Calculated properties

## Fe4Pd3Ni [I4/mmm]
DFT (PBEsol) results
unit-cell volume: 201.7 Å³
number of formula units Z: 2
volume per atom: 12.61 Å³

## monoclinic MoP₂ (molybdenum diphosphide) [Pm]
DFT (r2SCAN) results
volume of the unit cell (Z = 4): 202.9 Å³

## orthorhombic CdCs₂Ge₃S₈ [P2₁2₁2₁]
r2SCAN-L results
volume of the conventional unit cell (Z = 4): 1650 Å³

## fcc palladium
DFT (PBEsol) results
cell volume: 58.78 Å³
number of atoms in the cell: 4

## monoclinic Ni₃Pt₅Fe₂ [C2/m]
MACE-MPA-0 (machine-learned potential) results
volume of the conventional unit cell (20 atoms): 274.5 Å³

## rhombohedral Ga₂MgSiN₄ [R3̄]
DFT (r2SCAN) results
cell volume (hexagonal axes): 2349 Å³
number of formula units Z: 18

## tetragonal FeTaO₄ (iron orthotantalate) [I4₁md]
PBE+U results
cell volume (24 atoms): 274.8 Å³

## HfZrSe4 [P21/m]
PET-OMAD-S+D3(BJ) (machine-learned potential) results
unit-cell volume: 270.7 Å³
number of atoms in the cell: 12

## cubic GaAg₂Li [Fm3̄m]
SevenNet-0 (machine-learned potential) results
volume of the conventional unit cell (16 atoms): 261.0 Å³

## Ti6O [P-31m]
MACE-MPA-0 (machine-learned potential) results
unit cell volume: 106.3 Å³
number of atoms in the cell: 7

## rhombohedral VCu₃S₃Se [R3m]
r2SCAN+SOC results
cell volume (hexagonal axes): 479.4 Å³
number of atoms in the cell: 24

## orthorhombic SrCs₂Cl₄ [Pbam]
r2SCAN+rVV10 results
unit cell volume: 516.5 Å³
number of atoms in the cell: 14

## trigonal Rb₂TiF₆ (rubidium hexafluorotitanate(IV)) [P3̄m1]
r2SCAN+rVV10 results
unit cell volume: 139.2 Å³
number of formula units Z: 1
volume per atom: 15.47 Å³

## tetragonal TcZrGe [P4/nmm]
DFT (r2SCAN) results
volume of the unit cell (Z = 2): 104.4 Å³

## tetragonal Nb₅Si₃ (pentaniobium trisilicide) [I4/mcm]
vdW-DF-cx results
volume of the conventional unit cell (32 atoms): 509.8 Å³
volume per atom: 15.93 Å³

## hexagonal Cr₃N [P6₃22]
r2SCAN+rVV10 results
cell volume (8 atoms): 79.52 Å³